Computed values

* rhombohedral Sb2Te3 (space group R-3m): CHGNet 0.3.0+D3(BJ) (machine-learned potential) unit cell volume (hexagonal axes) 474.2 Å³, number of formula units Z 3
* 2H-CuScO2 (space group P6_3/mmc): PET-OMAD-S (machine-learned potential) cell volume 100.4 Å³, number of atoms in the cell 8
* L12 Pt3In (space group Pm-3m): SevenNet-l3i5 (machine-learned potential) volume of the unit cell 66.63 Å³, number of formula units Z 1
* Ti3MoAl2 (space group P4/mmm): DFT (r2SCAN) unit-cell volume 96.49 Å³, number of formula units Z 1, volume per atom 16.08 Å³
* YVS4 (space group I41/amd): DFT (LDA) volume of the conventional unit cell (24 atoms) 540.4 Å³, volume per atom 22.52 Å³
* Ga3AlN4 (space group Cm): DFT (r2SCAN) unit-cell volume 178.7 Å³, number of formula units Z 2
* tetragonal Ba2ZrSnO6 (space group P4/mmm): SevenNet-l3i5+D3(BJ) (machine-learned potential) unit cell volume 147.9 Å³, number of formula units Z 1, volume per atom 14.79 Å³
* rutile-type ZrO2: DFT-PBE conventional cell volume (Z = 2) 78.42 Å³, volume per atom 13.07 Å³
* Rb2I3BrF2 (space group Pmm2): PET-MAD-S 1.6+D3(BJ) (machine-learned potential) unit cell volume (Z = 1) 263.8 Å³
* monoclinic Ca4Cd2As2BiSb (space group Cm): DFT (r2SCAN) unit cell volume 568.3 Å³, number of atoms in the cell 20
* fluorite-type CoSi2: PET-MAD-S 1.6 (machine-learned potential) volume of the conventional unit cell (12 atoms) 149.7 Å³
* cubic BeWO4 (space group F-43m): DFT-PBEsol unit-cell volume (Z = 4) 481.1 Å³
* CaAl2O4 (space group P21/m): SevenNet-l3i5+D3(BJ) (machine-learned potential) unit cell volume 145.5 Å³, number of formula units Z 2
* tetragonal NaZnSi (space group P4/nmm): DFT (r2SCAN) volume of the conventional unit cell (Z = 2) 117.5 Å³
* tetragonal Ti5V3 (space group P4/mmm): r2SCAN-L conventional cell volume (Z = 1) 126.0 Å³
* triclinic NiCu6 (space group P-1): EAM (force field) volume of the conventional unit cell (Z = 1) 81.92 Å³
* Nb2CrSe4 (space group C2/m): DFT (r2SCAN) (remark: doubtful) unit cell volume (Z = 2) 264.8 Å³
* CaO (space group P63/mmc): DFT (LDA) unit cell volume 62.51 Å³, number of atoms in the cell 4
* hexagonal TmCo3Ag2 (space group P6/mmm): PET-OMat-S (machine-learned potential) volume of the conventional unit cell (6 atoms) 96.71 Å³
* orthorhombic NaZn2AlSe4 (space group Fmm2): DFT-PBEsol volume of the conventional unit cell 777.1 Å³, number of formula units Z 4, volume per atom 24.29 Å³
* orthorhombic RbAgTe (space group Pmma): r2SCAN+rVV10 unit cell volume 216.7 Å³, number of atoms in the cell 6
* tetragonal La3Rh2B2P3 (space group I4/mmm): DFT (r2SCAN) conventional cell volume 390.8 Å³, number of atoms in the cell 20
* monoclinic K2AlOHF5 (space group P2): r2SCAN+rVV10 unit cell volume 267.0 Å³, number of formula units Z 2
* cubic CaAlF6 (space group Fm-3m): DFT (r2SCAN) volume of the unit cell 527.3 Å³, number of formula units Z 4, volume per atom 16.48 Å³